With SevenNet-l3i5 (machine-learned potential), we obtain for KAu2PSe4 [I222] a volume of the conventional unit cell (16 atoms) of 474.1 Å³ and a volume per atom of 29.63 Å³.